First-principles data

DFT (r2SCAN) predicts that Al2CuAsSe2 (I-4m2) has a cv at 298 K of 0.387 J/(g K).

r²SCAN+rVV10 predicts that BiSnBS4 (P21) has a cv at 298 K of 0.319 J/(g K).

DFT (r2SCAN) predicts that Sc2Cu2Ge4O13 (P2_1/m) has a cv at 298 K of 0.533 J/(g K).

r²SCAN+U gives NiPtB2O6 (R-3) a cv at 298 K of 0.404 J/(g K).

DFT (r2SCAN) predicts that ZnSeF (C2) has a cv at 298 K of 0.416 J/(g K).

DFT (r2SCAN) predicts that BiLa3O3 (C2/m) has a cv at 298 K of 0.235 J/(g K).

r²SCAN+rVV10 gives Cd2Br3F (C2/m) a cv at 298 K of 0.297 J/(g K).

r²SCAN+rVV10 gives Cs3Fe2S4 (Pnma) a cv at 298 K of 0.329 J/(g K).

r²SCAN+rVV10 predicts that RbLuS2 (R-3m) has a cv at 298 K of 0.289 J/(g K).

r²SCAN+U predicts that FeNa4O3 (Cc) has a cv at 298 K of 0.874 J/(g K).

DFT (r2SCAN) predicts that sillenite Bi12SiO20 has a cv at 298 K of 0.236 J/(g K).

DFT (r2SCAN) gives Na4TlIn3O8 (R-3m) a cv at 298 K of 0.437 J/(g K).